crystal & space group & case & functional & result \\
\hline
CdMg$_{3}$O$_{4}$ & Cmmm & carriers: electrons & full matrix elements in PBEsol, on HSE06's bands & mobility of electrons from a full-matrix-element calculation 230 cm²/(V s) \\
zinc-blende InP & F-43m & - & full matrix elements in PBEsol, on HSE06's bands & mobility of electrons from a full-matrix-element calculation 4600 cm²/(V s); μ$_{h}$ from full matrix elements 220 cm²/(V s) \\
ZnHg$_{2}$S$_{3}$ & Cmc2$_{1}$ & - & full matrix elements in PBEsol, on HSE06's bands & mobility of electrons from a full-matrix-element calculation 960 cm²/(V s) \\
trithorium tetraphosphide & I$\bar{4}$3d & carriers: electrons & full matrix elements in PBEsol, on HSE06's bands & mobility of electrons from a full-matrix-element calculation 560 cm²/(V s) \\